First-principles data

With r²SCAN, we obtain for YCuSnS₃ (P2₁/m) an elastic tensor component C$_{46}$ of 3.8 GPa.
With r²SCAN, we obtain for TbMgNi (Cmcm) an elastic tensor component C$_{11}$ of 83.3 GPa, an elastic tensor component C$_{12}$ of 37.9 GPa, an elastic tensor component C$_{13}$ of 59.6 GPa, an elastic tensor component C$_{22}$ of 83.3 GPa, an elastic tensor component C$_{23}$ of 46.5 GPa and an elastic tensor component C$_{33}$ of 86.1 GPa.
With r²SCAN, we obtain for BaMgH$_4$ (Cmcm) an elastic tensor component C$_{11}$ of 79.7 GPa, an elastic tensor component C$_{12}$ of 4.3 GPa, an elastic tensor component C$_{13}$ of 31.7 GPa, an elastic tensor component C$_{22}$ of 81.5 GPa, an elastic tensor component C$_{23}$ of 6.2 GPa and an elastic tensor component C$_{33}$ of 95.1 GPa.
With r²SCAN, we obtain for Sc$_6$Sb$_3$As$_2$Se (C2/m) an elastic tensor component C$_{11}$ of 172 GPa, an elastic tensor component C$_{12}$ of 33.5 GPa, an elastic tensor component C$_{13}$ of 33.9 GPa, an elastic tensor component C$_{22}$ of 140 GPa, an elastic tensor component C$_{23}$ of 63.5 GPa and an elastic tensor component C$_{33}$ of 141 GPa.
Calculations on SrSiS$_3$ (C2/m) with r²SCAN yield an elastic tensor component C$_{46}$ of -0.2 GPa.
With r²SCAN, we obtain for BaMg7Zn5 (Imm2) an elastic tensor component C$_{11}$ of 97.1 GPa, an elastic tensor component C$_{12}$ of 22.1 GPa, an elastic tensor component C$_{13}$ of 20.0 GPa, an elastic tensor component C$_{22}$ of 99.0 GPa, an elastic tensor component C$_{23}$ of 16.4 GPa and an elastic tensor component C$_{33}$ of 106 GPa.
Calculations on MgIn$_5$Ga$_4$ (P4/mmm) with r²SCAN (remark: elastically unstable) yield an elastic tensor component C$_{11}$ of 38.3 GPa, an elastic tensor component C$_{12}$ of 56.8 GPa, an elastic tensor component C$_{13}$ of 43.7 GPa, an elastic tensor component C$_{33}$ of 53.1 GPa, an elastic tensor component C$_{44}$ of 1.0 GPa and an elastic tensor component C$_{66}$ of 16.1 GPa.
With r²SCAN, we obtain for Ca12Cu6Al (Im-3) an elastic tensor component C$_{11}$ of 47.3 GPa, an elastic tensor component C$_{12}$ of 19.1 GPa and an elastic tensor component C$_{44}$ of 12.2 GPa.
With r²SCAN, we obtain for ThIrSi3 (I4mm) an elastic tensor component C$_{11}$ of 218 GPa, an elastic tensor component C$_{12}$ of 109 GPa, an elastic tensor component C$_{13}$ of 107 GPa, an elastic tensor component C$_{33}$ of 246 GPa, an elastic tensor component C$_{44}$ of 68.9 GPa and an elastic tensor component C$_{66}$ of 73.8 GPa.
Calculations on FeNi4Ir2 (C2/m) with r²SCAN yield an elastic tensor component C$_{44}$ of 150 GPa, an elastic tensor component C$_{55}$ of 90.9 GPa, an elastic tensor component C$_{66}$ of 146 GPa, an elastic tensor component C$_{15}$ of -38.3 GPa, an elastic tensor component C$_{25}$ of -0.3 GPa and an elastic tensor component C$_{35}$ of 27.4 GPa.
With r²SCAN, we obtain for Hf$_2$ON$_2$ (P1) an elastic tensor component C$_{24}$ of 0.0 GPa, an elastic tensor component C$_{25}$ of -0.4 GPa, an elastic tensor component C$_{26}$ of -6.9 GPa, an elastic tensor component C$_{34}$ of -0.7 GPa, an elastic tensor component C$_{35}$ of -0.5 GPa and an elastic tensor component C$_{36}$ of 7.8 GPa.
With r²SCAN, we obtain for Ti$_3$Te (P2$_1$/m) an elastic tensor component C$_{11}$ of 135 GPa, an elastic tensor component C$_{12}$ of 72.5 GPa, an elastic tensor component C$_{13}$ of 77.8 GPa, an elastic tensor component C$_{22}$ of 162 GPa, an elastic tensor component C$_{23}$ of 71.9 GPa and an elastic tensor component C$_{33}$ of 145 GPa.